Calculated properties

formula, space group, method, remark, result
BaTeI, "P21/c, #14", r2SCAN+rVV10, -, net moment per formula unit 0.00 μB
Mn2WO6, P312, r2SCAN+rVV10, -, magnetic moment per formula unit 2.00 μB
Ba4SrO10, "I4/m, #87", r²SCAN, -, net magnetic moment 0.00 μB/formula unit
OsSrO4, "Pbcm, #57", r²SCAN, -, net magnetisation per formula unit 0.00 Bohr magnetons
MnTl2Br6, "Fm-3m, #225", r²SCAN, another spin order may be lower, magnetic moment 3.00 μB/formula unit
CrLu7Gd8O24, "P-1, #2", r²SCAN, the magnetic order is undecided, total magnetic moment 11.00 μB/formula unit
TaNbC, P213, GGA-PBE, -, magnetic moment 0.00 μB per formula unit
Ti12Rb5N18, "P2/m, #10", r²SCAN, -, total spin moment 0.00 μB/formula unit
VCoCs2Cl6, "P-3m1, #164", r2SCAN+U+rVV10, -, magnetic moment per formula unit 0.00 μB
La3FeAl2O9, P4/mmm, GGA-PBE, "doubtful: the k-mesh, or the interpolation on it, may be too coarse; another spin order may be lower", magnetic moment 2.33 μB per formula unit
Y4FeRuCo2, Pm, MGGAC, another spin order may be lower, total spin moment 3.41 μB/formula unit
MoNaF6, "Fm-3m, #225", BLYP, -, net magnetic moment 1.00 μB per formula unit
Al3ScO6, "P1, #1", GGA-PBEsol, -, total spin moment 0.00 μB per formula unit
WTaNaO6, "Imma, #74", r²SCAN, -, total spin moment 0.00 μB per formula unit
Mn3ScP2, "C2/m, #12", r²SCAN, -, net magnetic moment 0.00 μB/formula unit
Er2CO, R-3m, r²SCAN, 4f moments left out, total spin moment per formula unit 0.00 μB